{"compound": "AgC4N3", "space_group": "Ima2", "method": "r2SCAN", "optical dielectric constant calculated with r2SCAN": 3.38}
{"compound": "Ca₂MgRh₅Si₂", "space_group": "P4/mbm", "method": "r2SCAN", "average volume per atom [Å3/atom]": 16.3}